First-principles data

Mn3CrS6 (space group R-3)
functional: r2SCAN meta-GGA
phonon free energy Fph(50 K): 38 meV per atom
phonon free energy Fph(100 K): 36 meV per atom
phonon free energy Fph(200 K): 21 meV per atom
phonon free energy Fph(298 K): -4 meV per atom
phonon free energy Fph(600 K): -122 meV per atom
phonon free energy Fph(1000 K): -337 meV per atom

TaRuSb (tantalum ruthenium antimonide) (space group #216)
functional: r2SCAN meta-GGA
phonon free energy Fph(50 K): 31 meV per atom
phonon free energy Fph(100 K): 28 meV per atom
phonon free energy Fph(200 K): 11 meV per atom
phonon free energy Fph(298 K): -18 meV per atom
phonon free energy Fph(600 K): -148 meV per atom
phonon free energy Fph(1000 K): -380 meV per atom

SrAg2 intermetallic (space group #74)
functional: r2SCAN meta-GGA
phonon free energy Fph(50 K): 15 meV per atom
phonon free energy Fph(100 K): 7 meV per atom
phonon free energy Fph(200 K): -25 meV per atom
phonon free energy Fph(298 K): -69 meV per atom
phonon free energy Fph(600 K): -247 meV per atom
phonon free energy Fph(1000 K): -545 meV per atom

samsonite (Ag4MnSb2S6)
functional: r2SCAN meta-GGA
phonon free energy Fph(50 K): 27 meV per atom
phonon free energy Fph(100 K): 21 meV per atom
phonon free energy Fph(200 K): -4 meV per atom
phonon free energy Fph(298 K): -40 meV per atom
phonon free energy Fph(600 K): -193 meV per atom
phonon free energy Fph(1000 K): -456 meV per atom